Computed values

tetragonal AgTlI2 (silver thallium iodide) [No. 140]; DFT (LDA) (remark: doubtful: it includes the strain energy of another functional's geometry); formation energy per atom -0.58 eV per atom
tetragonal LuOI (lutetium oxyiodide) [No. 129]; r2SCAN+rVV10; formation energy per atom -2.95 eV per atom